formula; symmetry; case; method; remark; result
ScMg4Ga5; P4/mmm; -; r2SCAN meta-GGA; -; "unscreened plasma energy of the conduction electrons 6.98 eV; lowest principal unscreened plasma frequency 6.02 eV; lowest plasmon energy 13.57 eV; negative of the ratio of the real to the imaginary part of the permittivity at 633 nm 1.2; solar energy absorption of an opaque layer 21 %; T_lum (film thickness 10 nm) 22 %"
ClDyMoO4; C2/m, No. 12; hydrogen in an interstitial position; r²SCAN with HSE06 band edges; 4f levels left out; "(0/1+) CTL above the VBM 2.70 eV; (0/1+) CTL below the CBM 1.10 eV; (1−/0) CTL above the VBM 3.47 eV; (1−/0) CTL below the CBM 0.33 eV"
O4PtRu; Cmmm, No. 65; -; SevenNet-0 (machine-learned potential); -; lowest zone-center optical phonon frequency (negative if imaginary) 110.5 cm-1
O6SiTeZn; P-31c, No. 163; -; r2SCAN meta-GGA; -; "mean force-constant self-term for Zn 92 N/m; mean force-constant self-term for Si 472 N/m; mean force-constant self-term for Te 822 N/m; mean force-constant self-term for O 291 N/m"
Li2AgBi; F-43m; -; r2SCAN meta-GGA; -; "ε″ (interband, 0.5 eV) 12; ε″ (interband, 0.75 eV) 16; ε″ (interband, 1 eV) 19; ε″ (interband, 1.25 eV) 21; ε″ (interband, 1.5 eV) 18; ε″ (interband, 2 eV) 12"
solid hydrogen peroxide (HO); -; pressure: 2 GPa; r²SCAN+D3(BJ); -; lowest zone-center optical phonon frequency (negative if imaginary) 109.6 cm-1
Al4As4SeZn; R3m, No. 160; conduction-band electrons; r²SCAN+SOC; -; "thermopower at 300 K for a doping level of 1e+18 cm⁻³ -473 uV/K; thermopower at 300 K for a doping level of 1e+19 cm⁻³ -278 uV/K; thermopower at 300 K for a doping level of 1e+20 cm⁻³ -111 uV/K; thermopower at 300 K for a doping level of 1e+21 cm⁻³ -23 uV/K"
GaInO4Zn; P2/m, No. 10; aluminum atom occupying a gallium lattice site complexed with a nitrogen atom occupying an oxygen lattice site, chemically ordered alloy; HSE06 hybrid DFT; "Al_Ga–N_O(+4) has rearranged away from the named sites; Al_Ga–N_O(+4) may not be converged"; total magnetic moment in charge state +4 1 Bohr magnetons